Simulation summary

P6/mmm LaCu2(10-11) on R-3m AgScO2(0001) / r²SCAN+rVV10 with HSE06 band edges (remark: this method failed a lab check: a barrier's change between two metals on one substrate) / electron Schottky barrier 0.215 eV / hole Schottky barrier 3.31 eV
orthorhombic lanthanum indate (110) covered by orthorhombic Ag3Sn(100) / r²SCAN+rVV10 with HSE06 band edges (remark: this method failed a lab check: a barrier's change between two metals on one substrate) / electron Schottky barrier 1.72 eV / hole Schottky barrier 2.63 eV
orthorhombic Ag2BaSnSe4(100) covered by orthorhombic Pd3B(001) / r²SCAN+rVV10 with HSE06 band edges (remark: this method failed a lab check: a barrier's change between two metals on one substrate) / electron Schottky barrier 0.909 eV / hole Schottky barrier -0.0361 eV
Ru2Si/silicon(001) interface, with interfacial Sr / r²SCAN with HSE06 band edges (remark: this method failed its lab check) / electron Schottky barrier 0.18 eV / hole Schottky barrier 0.93 eV
V2Ga5/AlGaN2(0001) interface / r²SCAN with HSE06 band edges (remark: this method failed its lab check) / electron Schottky barrier 2.24 eV / hole Schottky barrier 1.95 eV
Pm-3m CuAu3(110) on F-43m ZnSe(110) / r²SCAN+rVV10 with HSE06 band edges (remark: this method failed a lab check: a barrier's change between two metals on one substrate) / electron Schottky barrier 1.08 eV / hole Schottky barrier 1.26 eV
Ta3Sb/AlGaN2(0001) interface / r²SCAN with HSE06 band edges (remark: this method failed its lab check) / electron Schottky barrier 1.29 eV / hole Schottky barrier 2.89 eV
PtGa2 on CdS(10-10) / r²SCAN with HSE06 band edges (remark: this method failed a lab check: a barrier's change between two contacts on one III–V crystal; this method failed a lab check: a barrier's change between two nitrides or other such compounds on Si or Ge) / electron Schottky barrier 0.39 eV / hole Schottky barrier 1.77 eV
I41/amd Sn(110) on P63/mmc YSF(10-10), fit 3 / r²SCAN+rVV10 with HSE06 band edges (remark: this method failed a lab check: a barrier's change between two metals on one substrate) / electron Schottky barrier 0.969 eV / hole Schottky barrier 2.56 eV
amorphous Ba0.8Nb0.2O1.3 on Si / r²SCAN with hybrid band edges (remark: a learned potential made the glass; this method failed its lab check) / conduction-edge offset (insulator relative to the semiconductor) 1.094 eV / valence-edge offset (barrier for holes) 2.401 eV
TaRu/Ga2AsP(001) interface / r²SCAN with HSE06 band edges (remark: this method failed its lab check) / electron Schottky barrier 1.16 eV / hole Schottky barrier 0.65 eV
HfGe on AlGaN2(0001) / r²SCAN with HSE06 band edges (remark: this method failed its lab check) / electron Schottky barrier 1.81 eV / hole Schottky barrier 2.38 eV